First-principles data

compound; space group; system; theory; remark; result
α-silicon nitride; P31c; point defect B(N), at (0, 0, 0.29), Wyckoff 2a; r2SCAN with HSE06 band edges; -; "transition level above valence band (-1/-2) 5.02 eV; transition level below conduction band (-1/-2) 1.11 eV"
4H-silicon carbide; -; B(C)–V(Si) complex; r2SCAN; "B_C–v_Si(-2) can rearrange into a lower defect; B_C–v_Si can rearrange into a lower defect"; transition level above valence band (-2/-3) 2.30 eV
monoclinic BaGeSiS4; P21/m; point defect P(Si); r2SCAN+rVV10 with HSE06 band edges; -; "transition level above valence band (+1/-1) 1.82 eV; transition level below conduction band (+1/-1) 1.58 eV"
monoclinic zirconia; -; C(O)–Sc(Zr) complex; PBE0; C_O–Sc_Zr(+3) has rearranged away from the named sites; "transition level above valence band (+5/+3) 2.88 eV; transition level above valence band (+3/+1) 3.57 eV"
β-yttrium fluoride; -; point defect Mg(Y); HSE06; further charges may be stable; "transition level above valence band (0/-1) 1.49 eV; transition level below conduction band (0/-1) 8.76 eV"
amorphous GeO2; -; Cd on Ge's site, mean over sites; HSE06; "this method failed its lab check; a learned potential made the glass"; "transition level above valence band (0/-1) 3.37 eV; transition level below conduction band (0/-1) 1.85 eV; transition level above valence band (-1/-2) 3.00 eV; transition level below conduction band (-1/-2) 2.23 eV; transition level above valence band (0/-2) 3.18 eV; transition level below conduction band (0/-2) 2.04 eV"
cubic magnesium stannide; -; point defect V(Sn); DD-RSH-CAM; further charges may be stable; "transition level above valence band (+2/+1) 0.06 eV; transition level below conduction band (+2/+1) 0.03 eV; transition level above valence band (+1/0) 0.09 eV; transition level below conduction band (+1/0) 0.00 eV"
CaCuSF; P4/nmm; S vacancy; r2SCAN with HSE06 band edges; further charges may be stable; "transition level above valence band (0/-1) 2.70 eV; transition level below conduction band (0/-1) 0.19 eV; transition level above valence band (-1/-2) 2.75 eV; transition level below conduction band (-1/-2) 0.14 eV"
monoclinic Ba3Si2As4; C2/c; point defect H(i); r2SCAN+rVV10 with HSE06 band edges; -; "transition level above valence band (+1/-1) 0.80 eV; transition level below conduction band (+1/-1) 0.53 eV"
rhombohedral MgAl2Se4; R-3m; point defect V(Se), 6c lattice site at (0, 0, 0.3) in reduced coordinates; DD-RSH-CAM; further charges may be stable; "transition level above valence band (+2/+1) 1.15 eV; transition level below conduction band (+2/+1) 1.54 eV; transition level above valence band (+1/0) 1.19 eV; transition level below conduction band (+1/0) 1.50 eV"
rhombohedral CaGe(BO3)2; R-3; point defect F(O); r2SCAN with HSE06 band edges; -; "transition level above valence band (+1/-1) 4.82 eV; transition level below conduction band (+1/-1) 1.88 eV"
orthorhombic Li3BS3 (lithium orthothioborate); Pnma; point defect H(i); DD-RSH-CAM; -; "transition level above valence band (+1/-1) 2.66 eV; transition level below conduction band (+1/-1) 2.80 eV"
hexagonal ordered W0.25Mo0.75Se2; P-6m2; point defect V(Mo), 2h position, fractional coordinates 1/3, 2/3, 0.25; r2SCAN+rVV10 with HSE06 band edges; -; "transition level above valence band (0/-1) 0.37 eV; transition level below conduction band (0/-1) 1.01 eV"
orthorhombic Sr2TaN3; Cmc21; point defect Li(Sr); HSE06; further charges may be stable; "transition level above valence band (0/-1) 0.55 eV; transition level below conduction band (0/-1) 2.73 eV"
tetragonal MgHfMoO6; P42nm; point defect V(O), 4c lattice site at (0.21, 0.21, 0.17) in reduced coordinates; DD-RSH-CAM; further charges may be stable; "transition level above valence band (+2/+1) 2.78 eV; transition level below conduction band (+2/+1) 1.08 eV"
hexagonal ordered W0.5Mo0.5S2; P-6m2; point defect Nb(Mo); r2SCAN+rVV10 with HSE06 band edges; -; "transition level above valence band (0/-1) 0.09 eV; transition level below conduction band (0/-1) 1.28 eV"
rhombohedral Bi2TeS2; R3m; point defect F(Te); r2SCAN+rVV10 with HSE06 band edges; -; "transition level above valence band (+1/0) 1.15 eV; transition level below conduction band (+1/0) 0.00 eV"
Cd4ZnSe5; R3m; interstitial Cd; r2SCAN+rVV10 with HSE06 band edges; further charges may be stable; "transition level above valence band (+2/+1) 1.51 eV; transition level below conduction band (+2/+1) 0.06 eV; transition level above valence band (+1/0) 1.55 eV; transition level below conduction band (+1/0) 0.02 eV"
monoclinic BaZn2(PO4)2; P21/c; point defect K(Ba); DD-RSH-CAM; further charges may be stable; "transition level above valence band (0/-1) 2.55 eV; transition level below conduction band (0/-1) 6.35 eV"
monoclinic C16H12K2O6; P21/c; point defect Cl(O), 4e site (0.08, 0.66, 0.32); DD-RSH-CAM; -; "transition level above valence band (+1/0) 3.81 eV; transition level below conduction band (+1/0) 2.79 eV; transition level above valence band (0/-1) 6.47 eV; transition level below conduction band (0/-1) 0.13 eV"
monoclinic MgZn2Te3; Cc; point defect V(Te), at (0.37, 0.24, 0.63), Wyckoff 4a; HSE06; further charges may be stable; "transition level above valence band (+2/0) 1.25 eV; transition level below conduction band (+2/0) 1.34 eV"
alpha-alumina; R-3c; Ga(Al)–N(O) complex; PBE0; -; "transition level above valence band (+3/+2) 1.35 eV; transition level above valence band (+2/+1) 1.57 eV; transition level above valence band (+1/0) 1.68 eV; transition level above valence band (0/-1) 3.10 eV"
amorphous indium-gallium-zinc-oxygen (14.3 at.% In, 14.3 at.% Ga, 14.3 at.% Zn and 57.1 at.% O); -; point defect Nb(Zn), site-averaged; HSE06; "this method failed its lab check; a learned potential made the glass; only 2 of 6 sites gave a value"; transition level above valence band (+3/+2) 3.36 eV
triclinic Pr5Si2O8(SeO3)3F; P-1; point defect O(F); r2SCAN with HSE06 band edges; 4f levels left out; "transition level above valence band (+1/0) 0.43 eV; transition level below conduction band (+1/0) 5.15 eV; transition level above valence band (0/-1) 1.31 eV; transition level below conduction band (0/-1) 4.27 eV"